* Ba2ZnSi2O7 (C2/c), Mn on Zn's site: r²SCAN with HSE06 band edges (remark: further charges may be stable) full width at half maximum of the emission band at 300 K for electron capture at charge +1 0.87 eV
* Ba7Ru4O15Cl2 (R-3m): DFT (r2SCAN) net magnetic moment μ 0.1 Bohr magnetons per atom
* Pt5Rh5Ru2 (C2/m): DFT (r2SCAN) absolute local spin moment on Ru including SOC 0.74 μB
* cubic MgO(100) covered by cubic FeCo(110): r²SCAN+rVV10 (remark: this method failed a lab check: work of separation) interface separation energy 0.964 J/m²
* ordered Mg0.5Zn0.5O (P3m1): DFT (r2SCAN) ΔE_hull 53 meV per atom, atomization energy per atom 4.47 eV/atom, density 4.28 g/cm^3
* Sr2NiSn6 (P-3m1): DFT (r2SCAN) Sr-4d N(E_F) per eV per Sr atom 0.23, Ni-3d N(E_F) per eV per Ni atom 0.43, Sn-5s N(E_F) per eV per Sn atom 0.085, Sn-5p N(E_F) per eV per Sn atom 0.37
* magnesium bismuthide (Mg3Bi2) (Ia-3): DFT (r2SCAN) density 5.19 g/cm^3, formation energy ΔE_cp relative to the most competing phases -92 meV per atom, atomization energy per atom 2.26 eV/atom; vs observed: Mg3Bi2 (P-3m1): density 5.945 g/cm³ (298 K)
* Ta3TeI7 (P63mc): HSE06+D3 net magnetic moment μ 0.0 Bohr magnetons per atom
* amorphous B57N38H5 (3.420 g/cc): r²SCAN+rVV10 (remark: a learned potential made the glass; the glass is under strong stress; this method failed its lab check; its conductivities tend to be low) κ_AF at 600 K 3.74 W/mK
* C5H12CuIN2S (P-1): r²SCAN+rVV10 ΔE_hull 159 meV per atom, atomization energy per atom 4.00 eV/atom, density 2.24 g/cm^3, ΔH_f (incl. SOC) -0.144 eV/atom
* CdSrCs2Cl6 (Fm-3m), (110)-plane biaxial strain: +1.6%, cell clamped out of plane: DFT (r2SCAN) ⟨ε_∞⟩ 2.687, direction-averaged n(0) 1.639
* ScBaSe3 (C2/m): DFT (r2SCAN) r2SCAN gap without SOC 1.74 eV
* BiSr3I3 (Pm-3m): hybrid DFT (HSE06) computed smallest direct band-gap energy E_g,dir 1.85 eV, computed band gap with SOC 1.34 eV, computed smallest direct gap including spin–orbit coupling (SOC) 1.34 eV
* SnPb3S4 (C2/c): hybrid DFT (HSE06) (remark: doubtful: the cell may not be fully relaxed) distance from tin to the closest atom in its first coordination shell 2.895 Å, maximum first-shell Sn–neighbour separation r_max 2.960 Å
* Nb2Y5O12 (C2/m): r²SCAN shifted to the HSE06 gap refractive index at 589 nm for light polarized along b 0.49, refractive index at 589 nm for light polarized along c 1.71, refractive index at 589 nm normal to the bc plane 2.14
* Bi2Pd9Te (P4/mmm): hybrid DFT (HSE06) computed bandgap 0.0 eV